{"compound": "orthorhombic Cr6Ti5MgGe6", "space_group": "Amm2, no. 38", "system": "(101) facet", "method": "r²SCAN", "surface formation energy [J m-2]": 1.63}
{"compound": "monoclinic InKGe2O6", "space_group": "C2/c, no. 15", "system": "(001) facet, d_slab = 5.4 Å", "method": "HISS", "computed Eg^dir [eV]": 3.409}
{"compound": "amorphous B51Mg26Si13Ca10 oxide", "method": "r2SCAN+rVV10", "remark": "a learned potential made the glass; this method failed its lab check; its conductivities tend to be low", "κAF at room temperature [W/mK]": 0.833, "300 K thermal diffusivity [mm²/s]": 0.389}
{"compound": "triclinic C16H32O4", "space_group": "P-1, no. 2", "method": "r2SCAN+rVV10 shifted to the HSE06 gap", "direct absorption onset at α = 1 μm⁻¹ [eV]": 6.50, "computed absorption threshold measured from the band-gap energy [eV]": 0.02, "direct absorption onset at α = 10 μm⁻¹ [eV]": 6.50, "α at 589 nm (direct transitions only) [per μm]": 0.00, "ideal solar cell efficiency for a 0.5 μm thick absorber with direct absorption only [%]": 0.0}
{"compound": "wurtz-stannite CdLi2SiS4", "system": "antisite Li on the Si sublattice (Li_Si), growth conditions giving the lowest defect formation energy", "method": "r2SCAN with HSE06 band edges", "energy of formation for net charge +3 with the electron chemical potential at the VBM [eV]": -0.17, "energy of formation for net charge +2 with the electron chemical potential at the VBM [eV]": 0.35, "energy of formation for net charge +1 with the electron chemical potential at the VBM [eV]": 1.05, "energy of formation for net charge 0 with the electron chemical potential at the VBM [eV]": 3.04, "energy of formation for net charge -1 with the electron chemical potential at the VBM [eV]": 4.39, "energy of formation for net charge -2 with the electron chemical potential at the VBM [eV]": 6.92}
{"compound": "orthorhombic RuI2Cl", "space_group": "Amm2, no. 38", "method": "r2SCAN+rVV10", "L*": 62, "CIELAB a* (+ red, − green)": -2, "color parameter b*": -1, "colour coordinate C* (CIELAB)": 3}
{"compound": "triclinic MoSc2CaO6", "space_group": "P1, no. 1", "method": "r2SCAN+U and HSE06", "remark": "signs depend on the cell's orientation", "e31 coefficient [C/m2]": -0.18, "e32 coefficient [C/m2]": -0.06, "e33 coefficient [C/m2]": -0.56, "e34 coefficient [C/m2]": -0.13, "e35 coefficient [C/m2]": 0.05, "e36 coefficient [C/m2]": -0.14}
{"compound": "monoclinic TaYbSr2O6", "space_group": "P21/c, no. 14", "system": "temp. 300 K", "method": "r²SCAN", "lattice thermal conductivity κL [W/mK]": 3.5, "monoisotopic lattice thermal conductivity [W/mK]": 3.5, "lattice thermal conductivity κL for 100 nm grains [W/mK]": 2.6, "lattice contribution to the thermal diffusivity [mm²/s]": 1.4, "constant-volume volumetric heat capacity ρc_v [MJ/(m³ K)]": 2.47, "specific-heat-weighted anharmonic phonon linewidth in percent of frequency": 3.0}
{"compound": "monoclinic GaZnRh", "space_group": "C2/m, no. 12", "method": "r²SCAN", "DOS at EF [per eV per atom]": 0.32}
{"compound": "cubic Co7Ti", "space_group": "Fm-3m, no. 225", "method": "WC", "total magnetic moment per atom [μB/atom]": 1.12}
{"compound": "orthorhombic AlCuTeSe", "space_group": "I212121, no. 24", "system": "temp. 600 K", "method": "r²SCAN", "lattice thermal conductivity κL [W/mK]": 2.2, "monoisotopic lattice thermal conductivity [W/mK]": 2.2, "lattice thermal conductivity κL for 100 nm grains [W/mK]": 1.4, "lattice contribution to the thermal diffusivity [mm²/s]": 1.4, "constant-volume volumetric heat capacity ρc_v [MJ/(m³ K)]": 1.66, "specific-heat-weighted anharmonic phonon linewidth in percent of frequency": 4.7}
{"compound": "orthorhombic YLaSe3", "space_group": "Pnma, no. 62", "system": "(101) facet, top layer La (out of LaSe2), then 2 Se (out of LaSe2) and Se", "method": "r2SCAN+rVV10", "outward shift δz of outer La atoms with respect to mid-slab [Å]": -0.49}
{"compound": "orthorhombic C5H4CuN3O", "space_group": "Pnma, no. 62", "method": "r2SCAN + spin-orbit coupling", "valence-band spin splitting [meV]": 0.00, "valence-band spin-splitting strength αv [eV Å]": 0.00, "conduction-band spin splitting Δc [meV]": 0.00, "conduction band spin splitting parameter αc [eV Å]": 0.00}
{"compound": "LaPd3Au9", "space_group": "C2/m", "method": "r²SCAN", "E_form [eV atom⁻¹]": -0.33}
{"compound": "orthorhombic Bi4InCa", "space_group": "Cmcm, no. 63", "method": "r2SCAN+rVV10", "DOS at EF [per eV per atom]": 0.56}
{"compound": "In2GaAlP4", "space_group": "Pmm2", "method": "evGW0@r2SCAN", "computed band gap [eV]": 2.15, "measured": "Al0.25Ga0.25In0.5P (alloy, F-43m): band gap 2.25 eV (disordered alloy, at direct-indirect crossover composition)"}
{"compound": "monoclinic Zn9Pd3Y", "space_group": "C2/m, no. 12", "method": "r²SCAN", "bulk modulus B [GPa]": 112}
{"compound": "triclinic Mn12O17F7", "space_group": "P1, no. 1", "method": "r2SCAN+U", "nearest-neighbour Mn–O distance [Å]": 1.82, "nearest-neighbour Mn–F distance [Å]": 1.95}
{"compound": "FeAl(BO3)2", "space_group": "R-3", "system": "temperature: 300", "method": "Boltzmann equation in r2SCAN+U", "remark": "without scattering by spins", "mean phonon thermal conductivity κph at room temperature calculated using r2SCAN with a Hubbard U correction [W/mK]": 21.0, "lattice thermal conductivity along the least conductive direction at room temperature (BTE, r2SCAN+U) [W/mK]": 18.96, "κ_lat anisotropy ratio (max/min) at room temperature from BTE calculations using r2SCAN with a Hubbard U correction": 1.16}
{"compound": "phenacite-type lithium molybdate", "method": "r²SCAN", "ρ_calc [g cm⁻³]": 3.07, "E_hull (compound itself excluded from the hull) [meV atom⁻¹]": -61, "cohesive energy (E_coh) [eV atom⁻¹]": 5.20, "measured": "density 3.03 g/cm³ (single crystal)"}
{"compound": "triclinic Mo2Au2O7", "space_group": "P-1, no. 2", "method": "SevenNet-0 (machine-learned potential)", "volume per atom [Å³/atom]": 16.1}
{"compound": "orthorhombic Pd4Ni2P3", "space_group": "Amm2, no. 38", "method": "r²SCAN", "real permittivity ε′ at 633 nm": -0.37, "ε″(633 nm)": 19}
{"compound": "calcium ferrite-type strontium indate", "system": "neutral Sr vacancy (V_Sr), Sr-rich", "method": "r²SCAN", "Δμ_tot [μ_B]": 0.0}
{"compound": "trigonal ScMgNaBr6", "space_group": "P-31c, no. 163", "method": "r2SCAN+rVV10 shifted to the HSE06 gap", "refractive index for 589 nm light polarised normal to the c axis": 1.91, "c-axis refractive index at 589 nm": 1.89}